Simulation summary

terbium oxide selenide (No. 164) by HSE06 hybrid DFT (remark: 4f levels left out) => theoretical bandgap 3.1 eV
Sc4AgGaAl2 (R-3m) by r2SCAN meta-GGA => elastic constant C11 163 GPa, elastic constant C12 52.0 GPa, elastic constant C13 34.4 GPa, elastic constant C33 181 GPa, elastic constant C44 33.3 GPa, elastic constant C14 -29.9 GPa
3R-CaGe2 (R-3m) by r2SCAN meta-GGA => elastic constant C11 120 GPa, elastic constant C12 26.5 GPa, elastic constant C13 24.3 GPa, elastic constant C33 125 GPa, elastic constant C44 43.0 GPa, elastic constant C14 5.0 GPa
MgHfIrAl (F-43m) by r2SCAN meta-GGA => max. thickness-shear k² 4.2 %, maximum effective transverse piezoelectric coefficient e31,f 1.21 C m⁻², maximum energy harvesting figure of merit 5.0 GPa